Simulation summary

At the HSE06 level, BiF₃ (bismuth fluoride) (P6₃/mmc, no. 194) (P = 10 GPa) (remark: doubtful: two programs disagree under PBEsol) shows a n at 193 nm of 2.282. As measured, BiF3 (cubic, Fm-3m) at ambient pressure has a refractive index of 1.74 (at 589 nm).